Calculated properties

1. RbCeSeS (R3m): r2SCAN+rVV10 magnetisation μ<sub>0M</sub> 0.093 T
2. UBr3F (C2/m): r2SCAN+rVV10 magnetisation μ<sub>0M</sub> 0.16 T
3. monoclinic barium chromate(V) (Cc): r2SCAN+U magnetisation μ<sub>0M</sub> 0.11 T
4. tetragonal AsLaY (I4/mmm): r2SCAN+rVV10 magnetisation μ<sub>0M</sub> 0.073 T, spin polarisation P(E<sub>F</sub>) -2 %
5. monoclinic La<sub>2</sub>O<sub>6</sub>PuRb<sub>2</sub> (C2/m): r2SCAN magnetisation μ<sub>0M</sub> 0.20 T
6. rhombohedral GaMo<sub>4</sub>S<sub>8</sub> (R3m): r2SCAN magnetisation μ<sub>0M</sub> 0.050 T
7. hexagonal Ba<sub>5</sub>FMn<sub>3</sub>O<sub>12</sub> (P6<sub>3</sub>/m): r2SCAN+U magnetisation μ<sub>0M</sub> 0.066 T
8. triclinic rhenium(V) bromide (P-1): r2SCAN+rVV10 magnetisation μ<sub>0M</sub> 0.14 T, spin polarisation P(E<sub>F</sub>) 100 %
9. monoclinic Cl<sub>4</sub>F<sub>2</sub>NpRb<sub>2</sub> (C2/m): r2SCAN+U magnetisation μ<sub>0M</sub> 0.14 T
10. trigonal Br<sub>9</sub>K<sub>4</sub>Pu<sub>2</sub> (P-3c1): r2SCAN+U magnetisation μ<sub>0M</sub> 0.22 T
11. ScCoIr2B (P4/mmm): r2SCAN magnetisation μ<sub>0M</sub> 0.26 T, spin polarisation P(E<sub>F</sub>) -12 %
12. triclinic Ag<sub>2</sub>Br<sub>6</sub>RbV (P1): r2SCAN+U+rVV10 magnetisation μ<sub>0M</sub> 0.081 T
13. tetragonal HfNi<sub>9</sub>Zn<sub>2</sub> (P4/mmm): r2SCAN magnetisation μ<sub>0M</sub> 0.24 T, spin polarisation P(E<sub>F</sub>) -65 %
14. monoclinic Cl<sub>8</sub>KPbPu<sub>2</sub> (P2/m): r2SCAN+U magnetisation μ<sub>0M</sub> 0.33 T, spin polarisation P(E<sub>F</sub>) 100 %
15. SrCa3Zn (Cm): r2SCAN magnetisation μ<sub>0M</sub> 0.007 T, spin polarisation P(E<sub>F</sub>) -23 %
16. monoclinic As<sub>4</sub>CrV<sub>2</sub> (C2/m): r2SCAN magnetisation μ<sub>0M</sub> 0.39 T, spin polarisation P(E<sub>F</sub>) 18 %